First-principles data

monoclinic TlRbCs₂O₃ (C2/m, no. 12) by r²SCAN+rVV10 => mean atoms-in-molecules (AIM) basin volume for Cs 33.8 Å³, mean atoms-in-molecules (AIM) basin volume for Rb 26.2 Å³, mean atoms-in-molecules (AIM) basin volume for Tl 20.5 Å³, mean atoms-in-molecules (AIM) basin volume for O 18.4 Å³
orthorhombic Ga₃HfY (Cmcm, no. 63) by r2SCAN meta-GGA => mean atoms-in-molecules (AIM) basin volume for Y 16.1 Å³, mean atoms-in-molecules (AIM) basin volume for Hf 17.2 Å³, mean atoms-in-molecules (AIM) basin volume for Ga 21.8 Å³
monoclinic Ti₁₁MgO₂₀ (Cm, no. 8) by r²SCAN+U => mean atoms-in-molecules (AIM) basin volume for Mg 4.8 Å³, mean atoms-in-molecules (AIM) basin volume for Ti 7.8 Å³, mean atoms-in-molecules (AIM) basin volume for O 14.3 Å³
orthorhombic Ba₂OS (Cmc2₁, no. 36) by r²SCAN+rVV10 => mean atoms-in-molecules (AIM) basin volume for Ba 29.5 Å³, mean atoms-in-molecules (AIM) basin volume for O 22.6 Å³, mean atoms-in-molecules (AIM) basin volume for S 37.2 Å³
trigonal ZnPt₂SrSi₂ (P3̄m1, no. 164) by r2SCAN meta-GGA => mean atoms-in-molecules (AIM) basin volume for Sr 18.9 Å³, mean atoms-in-molecules (AIM) basin volume for Pt 25.5 Å³, mean atoms-in-molecules (AIM) basin volume for Zn 11.1 Å³, mean atoms-in-molecules (AIM) basin volume for Si 15.4 Å³
tetragonal InTlLi₂S₄ (I4̄, no. 82) by r2SCAN meta-GGA => mean atoms-in-molecules (AIM) basin volume for Li 3.7 Å³, mean atoms-in-molecules (AIM) basin volume for Tl 24.2 Å³, mean atoms-in-molecules (AIM) basin volume for In 19.1 Å³, mean atoms-in-molecules (AIM) basin volume for S 33.9 Å³
SrGe2 (Pnma) by r2SCAN meta-GGA => mean atoms-in-molecules (AIM) basin volume for Sr 20.6 Å³, mean atoms-in-molecules (AIM) basin volume for Ge 30.4 Å³
orthorhombic In₁₁Zr₄Sc₉ (Cmmm, no. 65) by r2SCAN meta-GGA => mean atoms-in-molecules (AIM) basin volume for Sc 14.1 Å³, mean atoms-in-molecules (AIM) basin volume for Zr 20.9 Å³, mean atoms-in-molecules (AIM) basin volume for In 29.8 Å³
tetragonal AlGa₂Ti₂ (P4/m, no. 83) by r2SCAN meta-GGA => mean atoms-in-molecules (AIM) basin volume for Ti 12.0 Å³, mean atoms-in-molecules (AIM) basin volume for Ga 19.5 Å³, mean atoms-in-molecules (AIM) basin volume for Al 14.7 Å³
monoclinic CuRuLa₂ (P2₁/m, no. 11) by r2SCAN meta-GGA => mean atoms-in-molecules (AIM) basin volume for La 24.3 Å³, mean atoms-in-molecules (AIM) basin volume for Ru 26.5 Å³, mean atoms-in-molecules (AIM) basin volume for Cu 21.6 Å³
Zr2TiPd4As4 (Pm) by r2SCAN meta-GGA => mean atoms-in-molecules (AIM) basin volume for Zr 13.9 Å³, mean atoms-in-molecules (AIM) basin volume for Ti 11.1 Å³, mean atoms-in-molecules (AIM) basin volume for Pd 18.3 Å³, mean atoms-in-molecules (AIM) basin volume for As 21.0 Å³
orthorhombic Zn₂Y₅Te₂ (Cmce, no. 64) by r²SCAN+rVV10 => mean atoms-in-molecules (AIM) basin volume for Y 18.3 Å³, mean atoms-in-molecules (AIM) basin volume for Zn 31.9 Å³, mean atoms-in-molecules (AIM) basin volume for Te 41.2 Å³
cubic rubidium germanide (RbGe) (P4̄3n, no. 218) by r2SCAN meta-GGA => mean atoms-in-molecules (AIM) basin volume for Rb 32.5 Å³, mean atoms-in-molecules (AIM) basin volume for Ge 39.9 Å³
Ca2RhPt3Sb4 (P-4m2) by r2SCAN meta-GGA => mean atoms-in-molecules (AIM) basin volume for Ca 14.9 Å³, mean atoms-in-molecules (AIM) basin volume for Rh 21.8 Å³, mean atoms-in-molecules (AIM) basin volume for Pt 26.4 Å³, mean atoms-in-molecules (AIM) basin volume for Sb 23.2 Å³
hexagonal Gd₃WO₉B (P6₃, no. 173) by r2SCAN meta-GGA => mean atoms-in-molecules (AIM) basin volume for Gd 14.1 Å³, mean atoms-in-molecules (AIM) basin volume for W 8.9 Å³, mean atoms-in-molecules (AIM) basin volume for B 1.4 Å³, mean atoms-in-molecules (AIM) basin volume for O 13.2 Å³
triclinic C₁₂H₁₂F₃NO₃S (P1, no. 1) by r²SCAN+rVV10 => mean atoms-in-molecules (AIM) basin volume for C 8.9 Å³, mean atoms-in-molecules (AIM) basin volume for H 6.2 Å³, mean atoms-in-molecules (AIM) basin volume for O 17.7 Å³, mean atoms-in-molecules (AIM) basin volume for N 11.1 Å³, mean atoms-in-molecules (AIM) basin volume for S 5.7 Å³, mean atoms-in-molecules (AIM) basin volume for F 15.2 Å³
rhombohedral VNp₃Li₄Se₈ (R3̄m, no. 166) by r2SCAN meta-GGA => mean atoms-in-molecules (AIM) basin volume for Li 4.1 Å³, mean atoms-in-molecules (AIM) basin volume for Np 20.9 Å³, mean atoms-in-molecules (AIM) basin volume for V 13.0 Å³, mean atoms-in-molecules (AIM) basin volume for Se 34.5 Å³
monoclinic C₆H₅BrN₂ (P2₁/c, no. 14) by r²SCAN+rVV10 => mean atoms-in-molecules (AIM) basin volume for C 10.3 Å³, mean atoms-in-molecules (AIM) basin volume for H 5.0 Å³, mean atoms-in-molecules (AIM) basin volume for N 18.5 Å³, mean atoms-in-molecules (AIM) basin volume for Br 40.8 Å³
orthorhombic ZrZnCs₂S₄ (Fddd, no. 70) by r²SCAN+rVV10 => mean atoms-in-molecules (AIM) basin volume for Cs 39.8 Å³, mean atoms-in-molecules (AIM) basin volume for Zn 13.5 Å³, mean atoms-in-molecules (AIM) basin volume for Zr 14.5 Å³, mean atoms-in-molecules (AIM) basin volume for S 36.9 Å³
orthorhombic PtPd₅Y₂ (Pbam, no. 55) by r2SCAN meta-GGA => mean atoms-in-molecules (AIM) basin volume for Y 13.0 Å³, mean atoms-in-molecules (AIM) basin volume for Pd 18.1 Å³, mean atoms-in-molecules (AIM) basin volume for Pt 20.7 Å³
Pd3ZnIn2 (P4/mmm) by r2SCAN meta-GGA => mean atoms-in-molecules (AIM) basin volume for Pd 17.9 Å³, mean atoms-in-molecules (AIM) basin volume for Zn 11.9 Å³, mean atoms-in-molecules (AIM) basin volume for In 15.9 Å³
orthorhombic SnHfPd₂ (Pmmn, no. 59) by r2SCAN meta-GGA => mean atoms-in-molecules (AIM) basin volume for Pd 18.9 Å³, mean atoms-in-molecules (AIM) basin volume for Hf 13.6 Å³, mean atoms-in-molecules (AIM) basin volume for Sn 19.1 Å³
monoclinic CuNi₃Ti₄ (P2, no. 3) by r2SCAN meta-GGA => mean atoms-in-molecules (AIM) basin volume for Ti 10.5 Å³, mean atoms-in-molecules (AIM) basin volume for Ni 16.9 Å³, mean atoms-in-molecules (AIM) basin volume for Cu 16.3 Å³
orthorhombic Fe₂Mg₃Y₂ (Cmmm, no. 65) by r2SCAN meta-GGA => mean atoms-in-molecules (AIM) basin volume for Y 17.9 Å³, mean atoms-in-molecules (AIM) basin volume for Mg 23.6 Å³, mean atoms-in-molecules (AIM) basin volume for Fe 25.6 Å³